C8H14CoO12 (space group P-1)
functional: r2SCAN+U+rVV10
magnetization M: 0.09 Bohr magnetons per atom

MgHgTe2 (space group Pmn21)
functional: r2SCAN+rVV10
B/G ratio: 3.10
longitudinal speed of sound: 3.15 km s⁻¹
S-wave velocity VS: 1.49 km s⁻¹
Debye sound velocity vD: 1.68 km s⁻¹
Debye characteristic temperature: 154 K
κL,min: 0.32 W/mK